Calculated properties

* PrLuSe3 (Cmcm): BLYP unit cell volume (20 atoms) 562.0 Å³, volume per atom 28.10 Å³
* calcium protactinium plutonium arsenide (Ca3Pa2PuAs6) (C2/m, No. 12): r2SCAN+rVV10 unit cell volume 617.0 Å³, number of atoms in the cell 24